Computed values

r2SCAN run on RhBe [Pm-3m] finished: phonon-limited resistivity at 300 K along the most conductive direction (r2SCAN) = 6.02 micro-ohm cm, ρ_max/ρ_min over crystal directions in r2SCAN = 1, ρ_ph(77 K) from Ziman's resistivity formula = 0.71 micro-ohm cm, temperature coefficient of resistivity (TCR) due to electron-phonon scattering at 300 K, calculated with r2SCAN = 0.40 % per K, Drude relaxation time at 300 K (r2SCAN) = 10.5 fs, unscreened plasma frequency ω_p from the r²SCAN functional = 8.81 eV
GLLB-SC run on HgCd2S3 [P3m1] finished: CBM effective mass = 0.11 mₑ
PET-MAD-S 1.6 (machine-learned potential) run on ordered In0.5Sc0.5N [P3m1] finished: volume = 15.0 A^3/atom
HSE06 run on rocksalt KBr [Fm-3m] finished: calculated smallest valence-to-conduction band separation at the same k-point = 5.60 eV [measured: band gap = 7.5 eV (rock-salt, approximate)]